DFT results

Ga2Mg5Bi [I4/mmm] by PET-OMAD-S (machine-learned potential) -> unit-cell volume (Z = 2) 344.7 Å³
MnFe [Pm-3m] by PET-OMat-S (machine-learned potential) -> unit-cell volume 22.17 Å³, number of atoms in the cell 2